Compound & Symmetry & System & Functional & Remark & Result \\
\hline
B33 titanium nickelide & Cmcm & - & r2SCAN & - & density of states at the Fermi level 0.38 per eV per atom \\
Rh (111)/1L PtSe$_2$ contact & - & - & r2SCAN+rVV10 & - & work of adhesion W$_{adh}$ for rigid separation 1.90 J m⁻²; interface distance d 2.21 angstrom; work function Φ of the contact 5.22 eV; VL shift on addition of the two-dimensional layer -0.115 eV \\
GdMnB$_4$(211) surface & Pbam & - & r2SCAN & - & γ$_{surf}$ 2.18 J m⁻² \\
BaNi$_2$Sn$_2$O$_7$ & I4/mmm & - & r2SCAN+U & - & rms displacement of O along c at 298 K 0.078 angstrom; root mean square atomic displacement (O, ⊥ c, 298 K) 0.079 angstrom \\
Li$_4$PdSnO$_6$ & C2 & - & r2SCAN shifted to the HSE06 gap & - & n(589 nm, E ⊥ ab) 2.14; index of refraction along a at a wavelength of 589 nm 2.25; refractive index n$_b$ at 589 nm 2.26 \\
Hf$_5$Au$_{10}$Zn$_3$In$_2$(118) surface & I4/mmm & - & r2SCAN & perhaps lowered by a distortion & γ$_{surf}$ 1.35 J m⁻² \\
InSbSe & Cm & point defect I$_\text{Se}$, crystallographic site 2a located at 0.89, 0, 0.22 & r2SCAN+rVV10 with HSE06 band edges & further charges may be stable & zero-phonon line for hole capture in charge state -1 1.22 eV; lattice relaxation energy for hole capture by the -1 charge state 0.27 eV; average phonon energy for hole capture in charge state -1 10 meV; Huang–Rhys factor (lower bound) for hole capture in the -1 charge state 27.8; classical NMP hole-capture barrier (initial charge state -1) 0.86 eV; vertical emission energy for radiative hole capture by the -1 state 0.95 eV \\
VRh6Ir2 & C2/m & - & r2SCAN & - & average Bader volume of V 8.8 Å³; average Bader volume of Rh 13.9 Å³; average Bader volume of Ir 15.7 Å³ \\
Ga2SeSTe & Cc & +3% shear strain between [010] and [001] & PBEsol & doubtful & electron band mass 0.34 m_e \\
Tb$_2$Mg$_3$Ni$_2$ & Cmmm & - & r2SCAN & - & reflectivity (450 nm) 60 %; reflectivity (550 nm) 64 %; reflectivity (633 nm) 65 %; reflectivity (650 nm) 66 % \\
Ca$_2$Cu$_2$Ga(100) surface & Immm & 4.2 Å thin film & r2SCAN+D3(BJ)-ATM & - & DOS within ~0.2 eV of E$_F$ 0.614 states/eV per atom \\
Sn4Te3S & Pmn21 & - & r2SCAN+rVV10 & - & electron density-of-states effective mass 0.67 m_e; effective density of states in the conduction band at 300 K 1.4e+19 cm⁻³; E$_{CB2}$ − E$_{CB1}$ 0.00 eV; hole effective mass 0.29 m_e; m*$_{DOS}$,h 0.71 m_e; 300 K effective density of valence-band states N$_V$ 1.5e+19 cm⁻³ \\